Crystal, Space group, Functional, Result
MgCd₄Se₅, #82, Boltzmann equation in r2SCAN+rVV10, "fraction of the phonon thermal conductivity carried by interband tunneling at 300 K (r2SCAN BTE) 2.52 %; lattice thermal conductivity anisotropy ratio κ_max/κ_min at 300 K (BTE, r2SCAN) 1.18; minimum principal component of κ_ph(300 K) from the BTE at the r²SCAN level 3.85 W/(m K); mean ratio of phonon line width to phonon frequency at 300 K (DFT-BTE, r2SCAN) 2.11 %; isotropic average of the lattice thermal conductivity tensor at 300 K (Boltzmann transport, r2SCAN meta-GGA) 4.30 W/(m K); average lattice thermal conductivity at 300 K for a grain size of 20 nm (r2SCAN+rVV10) 0.954 W/(m K)"
NbPd9Ga2, P4/mmm, DFT-r2SCAN, minimum palladium–gallium bond distance d_min 2.69 Å; minimum niobium–palladium bond distance d_min 2.75 Å; shortest Pd–Pd bond length 2.75 Å